Calculated properties

Q: What does r2SCAN, from the optical spectrum give for LaMnNP (space group P4/nmm, tetragonal)?
A: The free-carrier plasma energy is 1.91 eV.

Task: estimate the r2SCAN, from the optical spectrum result for Ge$_{3}$Na$_{2}$Zn (space group Cm, monoclinic).
Answer: free-carrier plasma energy 2.77 eV